First-principles data

1. Fe2Sb3Te (Pm): r²SCAN abs(m_spin) on Fe (SOC) 1.67 Bohr magnetons
2. ordered Hf0.5Zr0.5O2 (C2/m): r²SCAN bulk elastic modulus 190 GPa
3. wurtzite InAs (P6_3mc), T/K = 600: r2SCAN+rVV10 median mean free path of heat carriers 150 nm, median group speed of heat-conducting phonon modes 2.1 km/s, κ-weighted median phonon relaxation time 68 ps
4. GdSi deposited on GaP(001): r2SCAN with HSE06 band edges (remark: this method failed a lab check: a barrier's change between two contacts on one III–V crystal; this method failed a lab check: a barrier's change between two nitrides or other such compounds on Si or Ge; 4f levels left out) Φ_Bn 0.833 eV, Φ_Bp 1.40 eV
5. InLuZn (P-62m): r²SCAN (remark: doubtful) D(E) averaged from about 0.2 eV below to about 0.2 eV above E_F 0.304 states/eV per atom
6. MoMg3P4 (Pmn2_1), uniaxial strain ∥ [100]: -1%: GGA-PBEsol wavenumber of the lowest-lying optical phonon at the Brillouin zone centre (negative if imaginary) 43.70 cm^-1
7. LaOH (110) (F-43m), d_slab = 11.9 Å: LDA surface electron affinity χ 1.63 eV
8. CaP(10-10)/ThO2(110) stack: r2SCAN+rVV10 work of separation 1.23 J/m^2, d_min (film–substrate) 2.30 Å, interface dipole 1.23 eV
9. C24H30N8O6S2 (P-1): r2SCAN+rVV10 m_h* (3° from a) 8.5 m0, effective mass of holes at 6° to the ac-plane normal 40 m0
10. Ag2AlS3 (Imm2): r²SCAN elastic stiffness C11 91.5 GPa, elastic stiffness C12 41.4 GPa, elastic stiffness C13 56.9 GPa, elastic stiffness C22 80.2 GPa, elastic stiffness C23 60.8 GPa, elastic stiffness C33 90.4 GPa
11. NdTe2 (P4/nmm), hole transport: r2SCAN + spin-orbit coupling (remark: The undoped crystal's own electrons and holes change the coefficient by 10 μV/K or more up to 10²⁰ per cm³ at 300 K, up to 10²¹ at 600 K and up to 10²¹ at 900 K, and the second set's often at heavier doping and lower temperature too. Those values, of which some even have their sign reversed, hang on the overlap, and on giving electrons and holes the same relaxation time. r2SCAN can close a real gap) maximum S²σ/τ at 300 K 0.032 ×10¹⁰ W/(m K² s), maximum S²σ/τ at 600 K 0.083 ×10¹⁰ W/(m K² s), maximum S²σ/τ at 900 K 0.047 ×10¹⁰ W/(m K² s)
12. K2GeAs2 (Ibam): GW (G0W0 from r2SCAN) calculated E_g^dir 2.09 eV, quasiparticle weight at the valence band maximum 0.75, quasiparticle renormalization factor Z at the CBM 0.77, calculated E_g (with SOC) 1.97 eV, calculated minimum direct band gap with spin-orbit coupling 2.09 eV